First-principles data

Ta5Fe (P4/mmm), +2.4% biaxial strain in the (100) plane by HSEsol → calculated band gap 0.00 eV
Al3 La2 Si1 (Pmm2) by r²SCAN → plasma frequency 3.15 eV, rms Fermi velocity 4.82 ×10⁵ m/s, resistivity times mean free path 25.1 ×10⁻¹⁶ Ω m², lowest plasma frequency 2.77 eV, highest plasma frequency 3.55 eV, resistivity times mean free path along best axis 19.4 ×10⁻¹⁶ Ω m²
Br6 La1 Li2 Na1 (R3) by r²SCAN+rVV10 → mean Bader basin volume (Na) 9.8 Å³, mean Bader basin volume (Li) 4.0 Å³, mean Bader basin volume (La) 22.1 Å³, mean Bader basin volume (Br) 39.9 Å³
Rb5Na2Ag8V5O20 (I-4) by HSE → calculated band gap 3.02 eV